Simulation summary

compound, space group, functional, remark, result
Zn3HgS4, "Cm, monoclinic", DFT-LDA, -, unit-cell volume 325.1 Å³; number of formula units Z 2
Ru4NbY3, "P4/mmm, tetragonal", HSEsol, -, volume of the unit cell 142.8 Å³; number of atoms in the cell 8
CdS, "P42/mnm, tetragonal", TM, -, unit cell volume (8 atoms) 211.3 Å³
In2GaAlS6, R3, r2SCAN meta-GGA, -, cell volume V (hexagonal axes) 595.4 Å³; number of formula units Z 3
Cd6Te5Se, Cm, PET-MAD-S 1.6 (machine-learned potential), -, unit cell volume 819.1 Å³; number of formula units Z 2
PdSc3O, "I4/mcm, tetragonal", SevenNet-l3i5 (machine-learned potential), -, cell volume (Z = 4) 333.7 Å³
Cu2Ca3Si2, "Immm, orthorhombic", r2SCAN meta-GGA, -, conventional cell volume 313.0 Å³; number of atoms in the cell 14
SbNS, "P21/c, monoclinic", r²SCAN+rVV10, -, unit cell volume 364.9 Å³; number of atoms in the cell 12; volume per atom 30.41 Å³
SnPbO3, "P4mm, tetragonal", r2SCAN meta-GGA, -, unit cell volume 68.63 Å³; number of atoms in the cell 5; volume per atom 13.73 Å³
KO8, "I4mm, tetragonal", DFT-LDA, -, conventional cell volume (Z = 2) 246.0 Å³; volume per atom 13.67 Å³
SnSi5C4Ge2, "P3m1, trigonal", GFN1-xTB (tight binding), -, unit cell volume 180.7 Å³; number of formula units Z 1
Ti3SiGe, "Cmcm, orthorhombic", GGA-PBEsol, -, conventional cell volume 323.9 Å³; number of formula units Z 4
Pb5STe4, I4/mmm, GGA-PBE, -, cell volume 677.8 Å³; number of formula units Z 2; volume per atom 33.89 Å³
BeAg2SiTe4, "I-4, tetragonal", HSEsol, -, cell volume (16 atoms) 434.4 Å³
Sr2CAs2ClBr, "Cm, monoclinic", OFR2, -, volume of the unit cell (14 atoms) 401.1 Å³; volume per atom 28.65 Å³
MnTa2S2Se4, "P3m1, trigonal", r²SCAN+rVV10, "doubtful: the cells may be in different spin or electronic states, so their differences needn't come from the stated change", unit cell volume (Z = 1) 195.7 Å³; volume per atom 21.74 Å³
Al3Ga2ScN6, "P3m1, trigonal", GGA-PBE, -, cell volume 139.8 Å³; number of atoms in the cell 12
Hg2Ba, "Imma, orthorhombic", MACE-MPA-0 (machine-learned potential), -, conventional cell volume 400.1 Å³; number of atoms in the cell 12; volume per atom 33.34 Å³
Sn5GaMg4, "P4/mmm, tetragonal", MS-PBEl, -, unit-cell volume 234.9 Å³; number of formula units Z 1
BaSrPt2Sn6, Amm2, HSEsol, -, unit-cell volume 514.9 Å³; number of formula units Z 2
YTaN2, P63/mmc, GGA-PBEsol, -, unit cell volume (Z = 2) 94.65 Å³; volume per atom 11.83 Å³
AgRhTi, "C2/c, monoclinic", r2SCAN meta-GGA, -, unit cell volume (Z = 4) 186.0 Å³
Li2PdI6, I4/mmm, MACE-MPA-0 (machine-learned potential), doubtful: it relaxed to a cell whose proportions differ from the given one's by over 8%, unit cell volume (18 atoms) 641.7 Å³
PtMg2, "C2/c, monoclinic", GGA-PBEsol, -, unit cell volume (Z = 4) 199.4 Å³; volume per atom 16.61 Å³
zinc-blende ZnS, "F-43m, cubic", r²SCAN+rVV10, -, unit cell volume 154.7 Å³; number of formula units Z 4
ThSiO4, I41/amd, r²SCAN+D4, -, volume of the conventional unit cell 321.7 Å³; number of formula units Z 4
Co2Rb3H9, "C2/m, monoclinic", r2SCAN meta-GGA, -, unit-cell volume (28 atoms) 364.6 Å³
Al2B3P5, "Imm2, orthorhombic", GGA-PBEsol, -, cell volume (Z = 2) 292.4 Å³; volume per atom 14.62 Å³
IrEuLiH6, "F-43m, cubic", r2SCAN meta-GGA, -, cell volume V 375.1 Å³; number of formula units Z 4
Al6Ru8Ta3Si, "Cmmm, orthorhombic", r2SCAN meta-GGA, -, unit cell volume (Z = 2) 510.1 Å³
PtCs2C2, "P-3m1, trigonal", MS2, -, unit cell volume 145.6 Å³; number of formula units Z 1
β-Mo3Gd2O12, "P-421m, tetragonal", r2SCAN meta-GGA, -, cell volume (Z = 2) 590.2 Å³